Compound & Symmetry & Method & Conventional cell volume [Å³] & Number of formula units Z \\
\hline
VB2AsO8 & P-4 & r²SCAN & 147.0 & 1 \\